Computed values

Formula, Symmetry, Method, "Unit-cell volume (hexagonal axes, Z = 3) [Å³]"
Ti5Nb2C3N4, #160, DFT-PBE, 428.1